Computed values

InAsS (P21/m)
functional: DFT (PBEsol)
frequency of the lowest Γ-point optical mode (negative values denote imaginary frequencies): 27.06 1/cm
direction-averaged CLTE at 300 K: 17.54 ×10⁻⁶ K⁻¹
Grüneisen γ(300 K): 1.732
Cp at 300 K: 72.93 J/(mol K)
S_298.15: 110.61 J/(mol K)

Sc2Mn (I4/mmm)
functional: r2SCAN meta-GGA
energy above the convex hull: 49 meV atom⁻¹
cohesive energy (E_coh): 3.78 eV per atom
electronic density of states at the Fermi level N(EF): 0.91 per eV per atom
unrenormalized Sommerfeld coefficient γ0: 6.42 mJ/(mol K²)
density ρ: 3.74 g/cc

In2O3-Ga2O3-SnO2 glass (molar ratio 39.3:31.6:29.1)
functional: r2SCAN+rVV10
remark: a learned potential made the glass
vibrational entropy at 300 K: 2.51 k_B per atom
zero-point vibrational energy: 65.7 meV atom⁻¹

WCrIr2 (Pmm2)
functional: r2SCAN meta-GGA
energy above the convex hull: 0.0 meV atom⁻¹
cohesive energy (E_coh): 6.71 eV per atom
electronic density of states at the Fermi level N(EF): 0.49 per eV per atom
unrenormalized Sommerfeld coefficient γ0: 4.60 mJ/(mol K²)
density ρ: 18.01 g/cc
formation energy per atom including spin-orbit coupling: -0.288 eV per atom